Calculated properties

Q: What does r2SCAN meta-GGA give for Ge1 Ta1 V1 [I4/mmm]?
A: The unit cell volume (Z = 4) is 193.7 Å³.

Q: What does r2SCAN meta-GGA give for Ba3AgSbO6 [R-3c]?
A: The unit cell volume (hexagonal axes, 66 atoms) is 1113 Å³.

Q: What does r2SCAN meta-GGA give for Cu1 Lu1 S3 Sr1 [Cmcm]?
A: The unit cell volume is 505.2 Å³ and the number of atoms in the cell is 24.

Task: estimate the r2SCAN meta-GGA result for Ge3 La1 Rh1 [I4mm].
Answer: unit cell volume (10 atoms) 198.5 Å³

Task: estimate the SevenNet-l3i5 (machine-learned potential) result for Al4 Ni3 Pt1 [Cmmm] (remark: doubtful: it relaxed to a cell whose proportions differ from the given one's by over 8%).
Answer: unit cell volume (Z = 2) 204.7 Å³

Task: estimate the PET-MAD-S 1.6 (machine-learned potential) result for B2 cobalt monoaluminide [Pm$\bar{3}$m].
Answer: unit cell volume 22.44 Å³, number of atoms in the cell 2 and volume per atom 11.22 Å³

Task: estimate the r2SCAN meta-GGA result for UHf2ZrN4 [P-6m2].
Answer: unit cell volume (Z = 1) 100.3 Å³

Q: What does r2SCAN meta-GGA give for ordered Cd$_{0.4}$Zn$_{0.6}$O [P2$_{1}$]?
A: The unit cell volume is 268.0 Å³ and the number of atoms in the cell is 20.

Task: estimate the r2SCAN+rVV10 result for ordered GeSe$_{0.8}$S$_{0.2}$ [Cc].
Answer: unit cell volume 1863 Å³ and number of atoms in the cell 80

Q: What does r2SCAN meta-GGA give for Sr2Mg4BiSb3 [Amm2]?
A: The unit cell volume is 597.1 Å³, the number of atoms in the cell is 20 and the volume per atom is 29.86 Å³.

Q: What does r2SCAN+rVV10 give for In3SnO6 [P-1]?
A: The unit cell volume (Z = 4) is 532.4 Å³ and the volume per atom is 13.31 Å³.

Q: What does r2SCAN meta-GGA give for Gd2 In3 Pt15 [R$\bar{3}$m]?
A: The unit cell volume (hexagonal axes, Z = 3) is 1003 Å³.

Q: What does DFT (PBEsol) give for Sc2SeTe [R3m]?
A: The unit cell volume (hexagonal axes) is 266.1 Å³, the number of formula units Z is 3 and the volume per atom is 22.17 Å³.

Task: estimate the DFT-LDA result for Co1 Pd1 Si4 [R$\bar{3}$m].
Answer: unit cell volume (hexagonal axes, 18 atoms) 248.6 Å³

Task: estimate the PET-OMAD-S (machine-learned potential) result for Ba1 O6 Sr1 Zr2 [I$\bar{4}$2m].
Answer: unit cell volume 282.9 Å³ and number of formula units Z 2

Task: estimate the PET-OMat-S (machine-learned potential) result for Ti4CoCu8Al3 [P4/mmm].
Answer: unit cell volume (Z = 1) 217.5 Å³

Q: What does r2SCAN meta-GGA give for Ba1 Ge2 O7 Zr1 [C2]?
A: The unit cell volume (22 atoms) is 319.4 Å³.

Q: What does r2SCAN+U give for Cs2 F12 Pu1 V3 [C2/m]?
A: The unit cell volume is 1212 Å³ and the number of atoms in the cell is 72.

Q: What does DFT (PBEsol) give for Rb3 W1 [Fm$\bar{3}$m]?
A: The unit cell volume (16 atoms) is 645.2 Å³ and the volume per atom is 40.32 Å³.

Task: estimate the MS0 result for In3GaAl2As5P [Cm].
Answer: unit cell volume (24 atoms) 604.9 Å³

Q: What does PET-MAD-S 1.6 (machine-learned potential) give for Au1 Cu1 In1 Y1 [Imm2]?
A: The unit cell volume is 157.8 Å³, the number of formula units Z is 2 and the volume per atom is 19.73 Å³.

Task: estimate the r2SCAN+SOC result for Cu3 Mo4 Pt1 [Cmm2].
Answer: unit cell volume 224.4 Å³, number of atoms in the cell 16 and volume per atom 14.02 Å³

Task: estimate the r2SCAN meta-GGA result for Bi1 Ni2 Sc2 [P4/mbm].
Answer: unit cell volume (Z = 2) 176.0 Å³

Task: estimate the DFT (PBEsol) result for C2 Sc3 [Fddd].
Answer: unit cell volume (Z = 16) 1237 Å³